First-principles data

r²SCAN gives Bi2GeO8W [No. 82] a cell volume (24 atoms) of 310.6 Å³.